Calculated properties

r2SCAN run on Ca3Ag4Al7 (C2/m) finished: total magnetic moment = 0.00 μB/formula unit
HSEsol run on PbIn16Se7S16 (C2) finished: total magnetic moment = 0.00 μB/formula unit
r2SCAN run on MnZr4N5 (I4/m) finished: total magnetic moment = 0.00 μB/formula unit
r²SCAN+rVV10 run on Rb3AuPb4 (Pmmn) finished: total magnetic moment = 0.00 μB/formula unit
optB86b-vdW run on uranium tetraboride (P4/mbm) finished: total magnetic moment = 0.00 μB/formula unit
PBEsol+SOC run on RhPtNi2 (I-4m2) finished: total magnetic moment = 1.49 μB/formula unit
r2SCAN run on Ba4NiP2 (I-42d) finished: total magnetic moment = 0.00 μB/formula unit
r2SCAN run on RbWN2 (Fd-3m) finished: total magnetic moment = 0.00 μB/formula unit